{"compound": "Ca2PdCuP2", "space_group": "P-6m2", "method": "r2SCAN", "unit-cell volume (Z = 1) [Å³]": 115.2}
{"compound": "Zn2ScPd3", "space_group": "P4/mmm, #123", "method": "vdW-DF-C09", "cell volume [Å³]": 89.58, "number of formula units Z": 1, "volume per atom [Å³]": 14.93}
{"compound": "Ti8Ni2AgPd", "space_group": "I4/mmm, #139", "method": "BEEF-vdW", "unit cell volume (Z = 2) [Å³]": 379.9}
{"compound": "D023 hafnium trialuminide", "method": "WC", "cell volume [Å³]": 269.1, "number of atoms in the cell": 16}